Calculations on Al₃HgLa (I4mm) with PET-MAD-S 1.6 (machine-learned potential) yield a cell volume V of 216.1 Å³ and a number of formula units Z of 2.
With PET-OMAD-S (machine-learned potential), we obtain for Ag₂HgSiS₄ (I4̄2m) a cell volume V (Z = 2) of 346.9 Å³ and a volume per atom of 21.68 Å³.